Calculated properties

Task: estimate the PET-OMat-S (machine-learned potential) result for Ti3MoGe2 in P-3m1, trigonal.
Answer: softest optical mode frequency at q = 0 (negative if unstable) 109.5 cm⁻¹

Task: estimate the rVV10 result for LiCuHfBr6 in R3, rhombohedral ([1-100]–[0001] shear strain: +0.75%).
Answer: softest optical mode frequency at q = 0 (negative if unstable) 47.97 cm⁻¹

Q: What does r2SCAN meta-GGA give for CdHg2Zn2Se5 in I-4m2 (+2% biaxial strain in the (001) plane, other dimensions held)?
A: The softest optical mode frequency at q = 0 (negative if unstable) is 22.40 cm⁻¹.

Q: What does vdW-DF-C09 give for CaMg2Au2 in I4/mmm, tetragonal?
A: The softest optical mode frequency at q = 0 (negative if unstable) is 71.66 cm⁻¹.

Q: What does PET-OMat-S (machine-learned potential) give for NaLiSe in P4/nmm, tetragonal?
A: The softest optical mode frequency at q = 0 (negative if unstable) is 99.96 cm⁻¹.

Q: What does MACE-MPA-0 (machine-learned potential) give for Rb2NiCl5 in I4mm?
A: The softest optical mode frequency at q = 0 (negative if unstable) is 48.55 cm⁻¹.

Task: estimate the PET-OMAD-S+D3(BJ) (machine-learned potential) result for Hf2TiS5Se in Cm, monoclinic.
Answer: softest optical mode frequency at q = 0 (negative if unstable) 57.49 cm⁻¹

Q: What does GGA-PBEsol give for Ba3SrNb2O9 in P-3m1 (-1.5% biaxial strain in the (10-10) plane)?
A: The softest optical mode frequency at q = 0 (negative if unstable) is -118.9 cm⁻¹.

Task: estimate the GGA-PBEsol result for BaSr3H4As4 in Imm2, orthorhombic.
Answer: softest optical mode frequency at q = 0 (negative if unstable) -399.1 cm⁻¹

Q: What does HSE06 hybrid DFT give for ScY2Ga2N5 in R3m, rhombohedral (at the lattice parameters of ScIn2Ga2N5)?
A: The softest optical mode frequency at q = 0 (negative if unstable) is -39.48 cm⁻¹.

Task: estimate the MACE-MPA-0 (machine-learned potential) result for VZn in P4/nmm, tetragonal.
Answer: softest optical mode frequency at q = 0 (negative if unstable) 79.15 cm⁻¹

Q: What does GGA-PBEsol give for Y3InS6 in R3, rhombohedral?
A: The softest optical mode frequency at q = 0 (negative if unstable) is 76.54 cm⁻¹, the ε_∞ (isotropic average) is 7.085, the directionally averaged long-wavelength refractive index is 2.662 and the Δn (n_e − n_o) is -0.023.